Calculated properties

According to r2SCAN, Ga4Al3Sb7 [R3] has a theoretical largest Eg near the Fermi energy of 1.037 eV and a theoretical HOMO-LUMO gap of 1.037 eV.

According to HSE06, GaAl2BN4 [I-4] has a theoretical largest Eg near the Fermi energy of 4.322 eV and a theoretical HOMO-LUMO gap of 4.322 eV.